crystal  space group  method  result
C2N4TeS  P21/m  r2SCAN+D4  formation energy from the elements 0.4 eV/atom
CaHI  P4/nmm, no. 129  r2SCAN+rVV10  maximum phonon frequency ω<sub>max</sub> at the Gamma point (no NAC) 981 cm-1; ν (strongest Raman line) 75 cm-1; scattering efficiency S of the strongest band at Raman shifts above 50 cm⁻¹ 368.6 10⁻⁹ per cm and steradian; total Raman scattering efficiency above 50 cm⁻¹ (excluding LO modes) 476.8 10⁻⁹ per cm and steradian; Raman peak area ratio A<sub>strongest</sub>/A<sub>total</sub> for non-LO modes above 50 cm⁻¹ 77 %